Simulation summary

formula, space group, functional, result
CaZn2TcN4, Pmn21, r2SCAN, volume of the conventional unit cell 212.2 Å³; number of atoms in the cell 16
Ge3Si, P2/m, PBE, unit cell volume 182.8 Å³; number of atoms in the cell 8